DFT results

## GeI$_{2}$/MoSi$_{2}$N$_{4}$ heterobilayer
r2SCAN+rVV10 with HSE06 band edges results
electron barrier from the lower sheet into the upper: 0.0101 eV

## MgPSe$_{3}$/phosphorene heterobilayer
r2SCAN+rVV10 with HSE06 band edges results
electron barrier from the lower sheet into the upper: 0.283 eV

## Mg(OH)$_{2}$/InSe heterobilayer
r2SCAN+rVV10 with HSE06 band edges results
electron barrier from the lower sheet into the upper: 3.10 eV

## CdCl$_{2}$/BiITe heterobilayer
r2SCAN+rVV10 with HSE06 band edges results
electron barrier from the lower sheet into the upper: 1.07 eV

## CaI$_{2}$/PtTeSe heterobilayer
r2SCAN+rVV10 with HSE06 band edges results
electron barrier from the lower sheet into the upper: 2.05 eV

## WS$_{2}$/MoTe$_{2}$ heterobilayer
r2SCAN+rVV10 with HSE06 band edges results
electron barrier from the lower sheet into the upper: -0.0616 eV

## Mo$_{0.5}$W$_{0.5}$S$_{2}$/ZrS$_{2}$ heterobilayer
r2SCAN+rVV10 with HSE06 band edges results
electron barrier from the lower sheet into the upper: 0.960 eV

## MgI$_{2}$/SnSe heterobilayer
r2SCAN+rVV10 with HSE06 band edges results
electron barrier from the lower sheet into the upper: 0.608 eV

## SiH/WSi$_{2}$N$_{4}$ heterobilayer
r2SCAN+rVV10 with HSE06 band edges results
electron barrier from the lower sheet into the upper: 0.276 eV

## GeI2 on HfSSe
r2SCAN+rVV10 with HSE06 band edges results
electron barrier from the lower sheet into the upper: 1.18 eV

## MgCl$_{2}$/PdSe$_{2}$ heterobilayer
r2SCAN+rVV10 with HSE06 band edges results
electron barrier from the lower sheet into the upper: 1.94 eV

## CdBr$_{2}$/PbBi$_{2}$Te$_{4}$ heterobilayer
r2SCAN+rVV10 with HSE06 band edges results
electron barrier from the lower sheet into the upper: 1.44 eV

## WSSe/MoTeS heterobilayer
r2SCAN+rVV10 with HSE06 band edges results
electron barrier from the lower sheet into the upper: 1.36 eV

## MoSSe on Mo0.25W0.75Se2
r2SCAN+rVV10 with HSE06 band edges results
electron barrier from the lower sheet into the upper: -0.0562 eV

## PtTeSe on GaGeTe
r2SCAN+rVV10 with HSE06 band edges results
electron barrier from the lower sheet into the upper: -0.596 eV

## GaSe/SnS$_{2}$ heterobilayer
r2SCAN+rVV10 with HSE06 band edges results
electron barrier from the lower sheet into the upper: 1.544 eV